Task: estimate the Boltzmann equation in the hybrid HSE06 result for tetragonal CuCr2O4 (I41/amd, tetragonal) (remark: without scattering by spins).
Answer: ratio of the best direction's lattice thermal conductivity to the worst's at 300 K by the Boltzmann equation in HSE06 1.27, lattice thermal conductivity in its worst direction at 300 K by the Boltzmann equation in HSE06 6.05 W/(m K) and mean lattice thermal conductivity at 300 K by the Boltzmann equation in HSE06 7.12 W/(m K)